DFT results

Calculations on rhombohedral Sc₂InAlN₄ (scandium indium aluminum nitride) [R3m] with rev-vdW-DF2 yield a unit cell volume (hexagonal axes) of 265.8 Å³ and a number of atoms in the cell of 24.

With r2SCAN, we obtain for tetragonal LaScAu₂ intermetallic [P4/mmm] a unit cell volume (4 atoms) of 90.16 Å³.

With PBE, we obtain for rhombohedral Al₂NP [R-3m] a unit cell volume (hexagonal axes, 12 atoms) of 144.7 Å³.

With PET-MAD-S 1.6 (machine-learned potential), we obtain for triclinic Lu₄Se₅S [P-1] a unit cell volume of 260.1 Å³, a number of formula units Z of 1 and a volume per atom of 26.01 Å³.